With DFT-r2SCAN, we obtain for HfZrTi2O8 (P2, monoclinic) a volume of the unit cell of 126.3 Å³ and a number of formula units Z of 1.
With AM05, we obtain for BaCuSi (P6_3/mmc, hexagonal) a volume of the conventional unit cell of 145.8 Å³ and a number of formula units Z of 2.
Calculations on Cs2BeSiO4 (Imm2) with r2SCAN+rVV10 yield a unit cell volume of 282.4 Å³ and a number of formula units Z of 2.
With PET-OMat-S (machine-learned potential), we obtain for In3NAs2 (Imm2, orthorhombic) a volume of the conventional unit cell (Z = 2) of 291.4 Å³.
Calculations on CsTi2(PO3F)2(PO4)F2 (P2/c, monoclinic) with DFT-r2SCAN yield a cell volume V (40 atoms) of 634.4 Å³.
Calculations on Ti2CO (P4/mmm) with DFT-r2SCAN yield a unit cell volume (4 atoms) of 39.58 Å³.
With PW91, we obtain for HfTiWC (P-6m2, hexagonal) a unit cell volume of 122.0 Å³ and a number of atoms in the cell of 8.
Calculations on Ti2TaC2 (C2/m, monoclinic) with DFT-r2SCAN yield a volume of the unit cell of 246.6 Å³ and a number of formula units Z of 4.
Calculations on Ir2Ni4Ga2C (P4/mmm, tetragonal) with DFT-PBEsol yield a conventional cell volume of 105.3 Å³, a number of formula units Z of 1 and a volume per atom of 11.70 Å³.
Calculations on WMoS4 (R3m, rhombohedral) with r2SCAN+rVV10 yield a cell volume (hexagonal axes) of 325.3 Å³ and a number of atoms in the cell of 18.
Calculations on BaSrMgTeO6 (F-43m) with PBE+D3(BJ) yield a volume of the conventional unit cell of 534.6 Å³ and a number of formula units Z of 4.
With r2SCAN+rVV10, we obtain for vacancy-ordered double perovskite Rb2HfCl6 (Fm-3m, cubic) a unit cell volume of 1008 Å³ and a number of formula units Z of 4.
With DFT-PBEsol, we obtain for TiTaNbMo6 (P312, trigonal) a unit-cell volume (Z = 1) of 141.9 Å³.
Calculations on Ba3ZrTi2O9 (P4/mmm, tetragonal) with DFT-PBE yield a conventional cell volume (Z = 1) of 209.2 Å³ and a volume per atom of 13.95 Å³.
Calculations on beta-LiAsSe2 with PET-MAD-S 1.6 (machine-learned potential) yield a volume of the conventional unit cell (16 atoms) of 364.1 Å³.
With PET-OMat-S (machine-learned potential), we obtain for IrSnTe (P2_1/c, monoclinic) a volume of the conventional unit cell of 277.9 Å³ and a number of atoms in the cell of 12.